H6O2ICl [R3m], -2% biaxial strain in the (0001) plane; r2SCAN+D3(BJ); lowest zone-center optical phonon frequency (negative if imaginary): 68.85 cm⁻¹
Cs6H4IBr [C2/m]; DFT (PBEsol); lowest zone-center optical phonon frequency (negative if imaginary): 25.35 cm⁻¹; ⟨ε_∞⟩: 3.084; polarization-averaged long-wavelength refractive index: 1.756
CaIrSn [P4/nmm], at 4.5 GPa; DFT (PBEsol); lowest zone-center optical phonon frequency (negative if imaginary): 90.17 cm⁻¹
CdHg4SeTe4 [R3m]; DFT (r2SCAN); lowest zone-center optical phonon frequency (negative if imaginary): 15.95 cm⁻¹
FeHfF6 [R-3m]; DFT (PBEsol); lowest zone-center optical phonon frequency (negative if imaginary): 13.16 cm⁻¹
MgHg2ZnTe4 [P-4m2], on the lattice of CdHg2ZnTe4; DFT (PBEsol); lowest zone-center optical phonon frequency (negative if imaginary): 23.26 cm⁻¹
CaCdH2O2F2 [Pm]; r2SCAN+D3(BJ)-ATM; lowest zone-center optical phonon frequency (negative if imaginary): 80.60 cm⁻¹; ⟨ε_∞⟩: 2.579; polarization-averaged long-wavelength refractive index: 1.606
Ba2NF [R-3m], at 4 GPa; DFT (r2SCAN); lowest zone-center optical phonon frequency (negative if imaginary): 69.84 cm⁻¹
Tl2AlH5 [P4/mmm]; HSE12; lowest zone-center optical phonon frequency (negative if imaginary): -109.7 cm⁻¹
Cu2ThSb2 [P-3m1]; PET-OMat-S (machine-learned potential); lowest zone-center optical phonon frequency (negative if imaginary): 28.08 cm⁻¹
β-Cr2N [P-31m]; PET-OMat-S (machine-learned potential); lowest zone-center optical phonon frequency (negative if imaginary): 128.8 cm⁻¹
NbW3Al4 [Pm]; MACE-MPA-0 (machine-learned potential); lowest zone-center optical phonon frequency (negative if imaginary): 65.36 cm⁻¹